Simulation summary

KTh2Te6 in Amm2 by GGA-PBEsol => αK_T (PBEsol, 300 K) 1.42 MPa/K, adiabatic compression heating coefficient at 300 K calculated with PBEsol 13.7 K/GPa